| crystal | symmetry | system | theory | remark | formation energy ΔE<sub>f</sub> with the Fermi level at the center of the bandgap [eV] |
|---|---|---|---|---|---|
| orthorhombic Hg<sub>3</sub>CdS<sub>4</sub> | Pmn2<sub>1</sub> | cadmium monovacancy, under the most favorable growth conditions for the defect | r²SCAN+rVV10 with HSE06 band edges | - | 1.32 |
| wolframite-type MgMoO<sub>4</sub> | - | oxygen monovacancy, 4g site at (0.28, 0.39, 0.06), under growth conditions most favorable to the defect | r²SCAN with HSE06 band edges | further charges may be stable | -0.09 |
| monoclinic Mg<sub>4</sub>ZnO<sub>5</sub> | C2/m | oxygen monovacancy, 4i site at (0.4, 0, 0.1), under the growth conditions most favorable for the defect | r²SCAN with HSE06 band edges | further charges may be stable | 2.40 |
| perovskite YGaO3 | Pnma | Y vacancy, in the growth that favours it most | r²SCAN with HSE06 band edges | - | 1.84 |
| monoclinic Cu<sub>2</sub>CdGeSe<sub>3</sub>S | Cm | aluminum substituting for germanium, under the most favorable growth conditions for the defect | r²SCAN with HSE06 band edges | - | 0.69 |
| tetragonal MgGeN<sub>2</sub> | I-42d | magnesium monovacancy, μ<sub>i</sub> fixed by the host's decomposition phases | r²SCAN with HSE06 band edges | further charges may be stable | 5.37 |
| chalcopyrite CuBSe<sub>2</sub> | I-42d | interstitial hydrogen, under the most favorable growth conditions for the defect | r²SCAN with HSE06 band edges | - | 1.35 |
| trigonal SrCa<sub>2</sub>P<sub>2</sub> | P-3m1 | strontium monovacancy, under the most favorable growth conditions for the defect | r²SCAN+rVV10 with HSE06 band edges | further charges may be stable | 2.12 |